Computed values

rhombohedral Rb₂U₃PuO₁₂ (space group R3̄m) / r²SCAN / energy above the convex hull 68 meV per atom / E_coh per atom 6.19 eV/atom / theoretical density 6.19 g/cm^3 / E_form (SOC) -3.175 eV/atom
orthorhombic MgPtZn (space group Cmcm) / r²SCAN / G 39.9 GPa / modulus of elasticity 106 GPa / Poisson ratio (ν) 0.33 / theoretical density 9.51 g/cm^3 / B 96.2 GPa / A^U 0.54